Crystal  Symmetry  System  Functional  Result
RuIr3  P63/mmc, no. 194  -  r²SCAN, harmonic  edge wavenumber ratio ν_high/ν_low for the first gap in the r2SCAN lattice vibration spectrum (1 in the absence of a gap) 1; zero-point energy (r2SCAN) 29.0 meV per atom; r2SCAN vibrational entropy at 298 K 134.8 J/(mol K)
Fe7Co8Sn  Pm-3m, no. 221  -  r²SCAN, harmonic  edge wavenumber ratio ν_high/ν_low for the first gap in the r2SCAN lattice vibration spectrum (1 in the absence of a gap) 1; zero-point energy (r2SCAN) 41.0 meV per atom; r2SCAN vibrational entropy at 298 K 410 J/(mol K)
Hf2GaC  P63/mmc, no. 194  element: Ga  r²SCAN, harmonic  edge wavenumber ratio ν_high/ν_low for the first gap in the r2SCAN lattice vibration spectrum (1 in the absence of a gap) 1.08; zero-point energy (r2SCAN) 46.7 meV per atom; r2SCAN vibrational entropy at 298 K 117.6 J/(mol K); Ga phonon band center from r2SCAN 127 cm-1; gallium mean force constant ⟨F⟩ calculated with r2SCAN 80 N/m; RMS displacement of Ga along one axis at 0 K (r2SCAN) 0.048 angstrom
NaCaCu2H6  Fm-3m, no. 225  -  r²SCAN, harmonic  edge wavenumber ratio ν_high/ν_low for the first gap in the r2SCAN lattice vibration spectrum (1 in the absence of a gap) 2.17; zero-point energy (r2SCAN) 112.9 meV per atom; r2SCAN vibrational entropy at 298 K 144 J/(mol K)